Q: What does DFT (r2SCAN) give for Sr2YTaO6 (C2/m)?
A: The elastic constant (C11) is 267 GPa, the elastic constant (C12) is 72.1 GPa, the elastic constant (C13) is 108 GPa, the elastic constant (C22) is 254 GPa, the elastic constant (C23) is 109 GPa and the elastic constant (C33) is 260 GPa.

Q: What does r2SCAN+U give for the VMoO5(101) surface (Pnma, orthorhombic) (on: cation)?
A: The adsorption energy of H2O on a metal or metalloid ion is -0.82 eV, the adsorption energy of NH3 on a metal or metalloid ion is -1.03 eV and the adsorption energy of H2O on a metal or metalloid ion less that of NH3 is 0.20 eV.

Q: What does DFT (r2SCAN) give for Ni2ZrSn (Fm-3m)?
A: The interband ε2 (0.5 eV) is 19, the interband ε2 (0.75 eV) is 24, the interband ε2 (1 eV) is 23, the interband ε2 (1.25 eV) is 17, the interband ε2 (1.5 eV) is 14 and the interband ε2 (2 eV) is 14.

Q: What does hybrid DFT (HSE06) give for Ga4PAsSb2 (Pmm2) (+1.5% uniaxial strain along [010])?
A: The lowest optical phonon at the zone centre (negative if imaginary) is 60.97 cm⁻¹.

Q: What does DFT (r2SCAN) give for Pd5Bi4 (I4/m, tetragonal)?
A: The reflectance (450 nm) is 57 %, the reflectance (550 nm) is 61 %, the reflectance (633 nm) is 62 % and the reflectance (650 nm) is 63 %.

Q: What does r2SCAN+rVV10 give for (H3O)BF4 (P-1)?
A: The electrons per atom (filled shells, H 1s) is 0.4, the band centre from the valence band top (filled shells, H 1s) is -6.78 eV, the electrons per atom (filled shells, B 2p) is 0.8, the band centre from the valence band top (filled shells, B 2p) is -4.03 eV, the electrons per atom (filled shells, O 2p) is 4.9 and the band centre from the valence band top (filled shells, O 2p) is -4.35 eV.

Q: What does DFT (LDA) give for the PtNi2Cu5(100) surface (I4/mmm, tetragonal) (film 5.4 angstroms in thickness)?
A: The calculated band gap is 0.0 eV.

Q: What does r2SCAN+rVV10 give for Rb3Dy3PaS8 (R-3m, rhombohedral)?
A: The formation energy is -2.1 eV/atom.

Q: What does hybrid DFT (HSE06) give for a vacancy–Zn defect pair (V_In–Zn_In) in bixbyite In2O3 (Ia-3, cubic) (remark: the host may rearrange around Zn_In–v_In(0); the host may rearrange around v_In(+1))?
A: The binding energy (positive if they attract) (Zn_In(-1) + v_In(+1) → Zn_In–v_In(0)) is 1.35 eV.

Q: What does r2SCAN+rVV10 give for ZrS2 (R-3m, rhombohedral)?
A: The layer electron affinity is 5.26 eV, the layer thickness between outermost nuclei is 2.88 Å, the layer strain when freed is 0.0 %, the layer spacing in the crystal is 5.99 Å and the shortest contact between layers is 3.77 Å.

Q: What does DFT-PBEsol give for Ni10In2Pb3Sn4Ge10 (Amm2, orthorhombic)?
A: The formation energy is -0.2 eV/atom.

Q: What does r2SCAN+rVV10 give for C7H5F2NO (P21, monoclinic)?
A: The electrons per atom (filled shells, N 2p) is 3.8, the band centre from the valence band top (filled shells, N 2p) is -5.87 eV, the electrons per atom (filled shells, F 2p) is 5.3 and the band centre from the valence band top (filled shells, F 2p) is -5.90 eV.